First-principles data

crystal & space group & theory & remark & result \\
\hline
rhombohedral NbLi$_{3}$S$_{3}$Te & #160 & SevenNet-0 (machine-learned potential) & - & unit cell volume (hexagonal axes, Z = 3) 721.7 Å³; volume per atom 30.07 Å³ \\
cubic Ni$_{6}$La$_{12}$Ca & #204 & DFT (r2SCAN) & - & unit-cell volume (38 atoms) 1126 Å³ \\
Ag4Al5 & C2/m & DFT (r2SCAN) & - & cell volume V (18 atoms) 296.5 Å³ \\
monoclinic Ga$_{2}$PSb & #8 & DFT-PBEsol & - & unit cell volume 383.3 Å³; number of atoms in the cell 16 \\
monoclinic bismuth metaphosphate & #14 & DFT (r2SCAN) & - & volume of the conventional unit cell 686.4 Å³; number of atoms in the cell 52 \\
triclinic C$_{10}$H$_{4}$O$_{2}$Se$_{4}$ & #2 & rVV10 & doubtful: the cell isn't fully relaxed & volume of the unit cell (Z = 2) 559.6 Å³ \\
trigonal Y$_{2}$SiBr$_{2}$ & #164 & r2SCAN+D4 & - & cell volume V 145.2 Å³; number of formula units Z 1; volume per atom 29.04 Å³ \\
MgZrTi2N & P4/mmm & DFT (r2SCAN) & - & cell volume (Z = 1) 79.45 Å³; volume per atom 15.89 Å³ \\
Zn4SSeTe2 & Amm2 & DFT (r2SCAN) & - & volume of the conventional unit cell (16 atoms) 395.4 Å³ \\
Cd3Zn3Se2Te4 & Pm & DFT (r2SCAN) & - & unit cell volume (12 atoms) 355.7 Å³ \\
monoclinic C$_{6}$Te$_{2}$F$_{12}$ & #14 & r2SCAN+rVV10 & - & unit cell volume (Z = 2) 547.2 Å³ \\
cubic magnesium peroxide & - & PET-OMat-S (machine-learned potential) & - & volume of the conventional unit cell 117.7 Å³; number of formula units Z 4 \\
orthorhombic ZnPbSSe & #25 & DFT-PBE & - & unit cell volume 106.5 Å³; number of formula units Z 1 \\
B2 MoW & - & MACE-MPA-0 (machine-learned potential) & - & cell volume V 31.68 Å³; number of atoms in the cell 2; volume per atom 15.84 Å³ \\
CsGe2Cl5 & I4/mcm & r2SCAN+rVV10 & - & unit cell volume 917.8 Å³; number of formula units Z 4 \\
rhombohedral AlGa$_{2}$Ni$_{4}$Y & #166 & DFT (r2SCAN) & - & unit cell volume (hexagonal axes) 340.9 Å³; number of atoms in the cell 24; volume per atom 14.20 Å³ \\